First-principles data

With r²SCAN, we obtain for CaAuAl2 [Cmcm, #63] (remark: metallic, and in good metals electrons carry most of the heat) a Pugh's ratio B/G of 1.54, a longitudinal sound velocity v_L of 4.70 km s⁻¹, a transverse sound velocity of 2.77 km s⁻¹, an average speed of sound of 3.07 km s⁻¹, a characteristic Debye temperature Θ of 337 K and a lower limit of lattice thermal conductivity of 0.77 W m⁻¹ K⁻¹.
With r2SCAN+rVV10 with HSE06 band edges, we obtain for N on the O site in ilmenite-type TiSnO3 a transition level ε(−1/0) measured from the VBM of 0.01 eV and a transition level ε(−1/0) measured down from the CBM of 1.88 eV.